DFT results

1. Ca8Ir2Pd [Cm]: r²SCAN Vzz(Pd) -4.49 ×10²¹ V/m², η of the EFG at Pd 0.84, magnitude of e²qQ/h at the Pd site 71.7 MHz, highest NQR transition frequency for Pd 19.5 MHz
2. NaO(10-10) [P-62m] with an Au(111) [Fm-3m] overlayer: r²SCAN+rVV10 with HSE06 band edges (remark: this method failed a lab check: a barrier's change between two metals on one substrate) φBn 2.55 eV, φBp 1.43 eV
3. orthorhombic Hg₂AgBS₄ [Pmn2₁], mobile electrons: r²SCAN+SOC Seebeck coefficient at 300 K and a carrier concentration of 1e+18 cm⁻³ -251 uV/K, Seebeck coefficient at 300 K and a carrier concentration of 1e+19 cm⁻³ -94 uV/K, Seebeck coefficient at 300 K and a carrier concentration of 1e+20 cm⁻³ -27 uV/K
4. orthorhombic NiFeTa₂ [Amm2]: r²SCAN volume-normalized absorption cross section of a small nanosphere in water (400–700 nm) 9.5 μm²/μm³, volume-normalized absorption cross section of a small nanosphere in water (700–1350 nm) 3.6 μm²/μm³
5. CaAg3Zn2 [Cmcm]: r²SCAN mean net atomic charge of Ca from Bader analysis 1.44 e, mean net atomic charge of Ag from Bader analysis -0.49 e, mean net atomic charge of Zn from Bader analysis 0.02 e
6. 2H-CuFeO2 [P63/mmc]: r²SCAN+U one-dimensional rms displacement of Cu atoms at 298 K 0.111 Å, one-dimensional rms displacement of Fe atoms at 298 K 0.073 Å, one-dimensional rms displacement of O atoms at 298 K 0.075 Å
7. V2Co3Ni [Cmmm], at 2.5 GPa: PET-OMat-S (machine-learned potential) (remark: without LO-TO splitting) maximum zone-center phonon frequency (no LO-TO splitting) 311 cm⁻¹
8. orthorhombic ZnCaK₂As₂ [Ibam]: r²SCAN+rVV10 shifted to the HSE06 gap static index of refraction (electronic only) 2.65, electronic part of the relative permittivity (εel) 7.01, refractive index n (λ = 589 nm) 3.23, optical birefringence (λ → ∞) 0.192, refractive-index anisotropy at 589 nm 0.178, energy at which direct absorption first reaches 1 per micrometre 1.93 eV
9. C12H12Br4CuN2 [P-1]: PBEsol+DMFT highest long-lived on-site d-electron moment in the paramagnetic (PM) phase 0.048 μ_B, largest instantaneous d-shell moment m_inst 0.348 μ_B, mass enhancement m*/m 1.014
10. triclinic InAl₃P₄S₁₂Se₄ [P1]: HSE photon energy at which the absorption coefficient reaches 10 μm⁻¹ 4.029 eV, reflectance R at λ = 589 nm 16.85 %, refractive index n (λ = 589 nm) 2.393, k at 589 nm 0.000, refractive index n (λ = 193 nm) 2.317, k at 193 nm 1.620
11. monoclinic PdBa₂P₂ [C2/m]: r²SCAN+rVV10 plasma frequency ωp 2.00 eV, rms Fermi velocity ⟨v_F²⟩^(1/2) 2.76 ×10⁵ m/s, figure of merit ρ0λ 39.1 ×10⁻¹⁶ Ω m², minimum plasma frequency 0.95 eV, max. plasma freq. 3.10 eV, product of bulk resistivity and mean free path (ρ0λ) along the optimal axis 18.5 ×10⁻¹⁶ Ω m²
12. orthorhombic Ni₄Ta₃Si₄ [Immm]: r²SCAN incompressibility 228 GPa
13. Hg3BeTe4 [P-43m]: r²SCANh calculated direct band gap 0.94 eV, theoretical density 7.39 g/cc, ΔE vs. competing phases 31 meV atom⁻¹
14. monoclinic C₇H₄N₂O₂Se [P2₁]: r²SCAN+rVV10 CBM effective mass 13.00 m_e
15. triclinic C₁₀H₇BrN₂O₂ [P-1]: r²SCAN+SOC r2SCAN-calculated gap including spin-orbit effects 1.66 eV
16. cubic Rh₃Cr [Pm-3m]: r²SCAN (remark: metallic, and in good metals electrons carry most of the heat) K/μ 1.70, vl 6.25 km s⁻¹, transverse sound velocity 3.59 km s⁻¹, mean sound velocity vm 3.99 km s⁻¹, θ_Debye 498 K, κL,min 1.3 W/(m·K)
17. rhombohedral InLiCs₂Cl₆ [R-3m]: r²SCAN and r²SCAN+rVV10 electronic part of the relative permittivity (εel) 2.92, lattice contribution to the permittivity ε_latt 4.70, refraction index 1.71, birefringence 0.005, reflectance in the transparent region below the gap 0.068, electronic polarisability 25.4 Å³ per formula unit
18. cubic Pd₆Bi₄O₁₉ [I23]: r²SCAN Vzz(Bi) 4.73 ×10²¹ V/m², η of the EFG at Bi 0.00, magnitude of e²qQ/h at the Bi site 48.3 MHz, highest NQR transition frequency for Bi 8.04 MHz
19. Ti2Ru [I4/mmm]: r²SCAN N_3d(EF) of Ti in states/(eV·Ti atom) 0.97, N_4d(EF) of Ru in states/(eV·Ru atom) 0.33
20. orthorhombic CuLaBaS₃ [Pnma], mobile electrons: HSE06+SOC Seebeck coefficient at 300 K and a carrier concentration of 1e+18 cm⁻³ -473 uV/K, Seebeck coefficient at 300 K and a carrier concentration of 1e+19 cm⁻³ -277 uV/K, Seebeck coefficient at 300 K and a carrier concentration of 1e+20 cm⁻³ -104 uV/K, Seebeck coefficient at 300 K and a carrier concentration of 1e+21 cm⁻³ -19 uV/K
21. tetragonal AgPdSrGe₂ [I-4m2]: r²SCAN C11 135 GPa, C12 36.3 GPa, C13 65.3 GPa, C33 124 GPa, C44 40.3 GPa, C66 25.5 GPa
22. NaCrGe2O6 [C2/c]: r²SCAN+U ΔEf -2.09 eV/atom
23. rhombohedral AuPd₃ [R-3m]: EAM (force field) highest Gamma-point phonon wavenumber of the calculated cell 191.3 cm⁻¹
24. trigonal MnAsTe₂ [P-3m1], 3 + 3 superlattice: r²SCAN total magnetic moment per atom 1.06 Bohr magnetons per atom